DFT (PBEsol) run on Zn2AuRhPt2 [I4/mmm, No. 139] finished: longitudinal speed of sound in a polycrystal = 4.149 km/s, transverse speed of sound in a polycrystal = 1.743 km/s, elastic Debye temperature = 241.4 K
DFT (PBEsol) run on Hf3ZrRu4Sb4 [P-43m] finished: longitudinal speed of sound in a polycrystal = 4.649 km/s, transverse speed of sound in a polycrystal = 2.235 km/s, elastic Debye temperature = 273.8 K
PET-OMat-S (machine-learned potential) run on NiAlSb [F-43m] finished: longitudinal speed of sound in a polycrystal = 4.729 km/s, transverse speed of sound in a polycrystal = 2.336 km/s, elastic Debye temperature = 299.8 K
DFT (PBEsol) run on ordered NaSe0.5S0.5 [P63mc, No. 186] finished: longitudinal speed of sound in a polycrystal = 3.924 km/s, transverse speed of sound in a polycrystal = 2.182 km/s, elastic Debye temperature = 253.7 K
MACE-MPA-0 (machine-learned potential) run on NiPbO3 [Pm-3m, No. 221] finished: longitudinal speed of sound in a polycrystal = 4.929 km/s, transverse speed of sound in a polycrystal = 2.649 km/s, elastic Debye temperature = 386.3 K
DFT (PBEsol) run on InZr3 [Pmmm, No. 47] finished: longitudinal speed of sound in a polycrystal = 4.611 km/s, transverse speed of sound in a polycrystal = 2.397 km/s, elastic Debye temperature = 286.2 K
EAM (force field) run on PdCu7 [Fm-3m] finished: longitudinal speed of sound in a polycrystal = 4.299 km/s, transverse speed of sound in a polycrystal = 1.942 km/s, elastic Debye temperature = 282.8 K
DFT (PBEsol) run on PdNi2PtLa4 [Pmm2, No. 25] finished: longitudinal speed of sound in a polycrystal = 3.386 km/s, transverse speed of sound in a polycrystal = 1.488 km/s, elastic Debye temperature = 175.4 K
EAM (force field) run on TiPtPb [F-43m] finished: longitudinal speed of sound in a polycrystal = 3.348 km/s, transverse speed of sound in a polycrystal = 1.016 km/s, elastic Debye temperature = 120.2 K
PET-OMAD-S (machine-learned potential) run on ordered Cd0.5Zn0.5Rh [Fm-3m, No. 225] finished: longitudinal speed of sound in a polycrystal = 4.729 km/s, transverse speed of sound in a polycrystal = 2.240 km/s, elastic Debye temperature = 306.9 K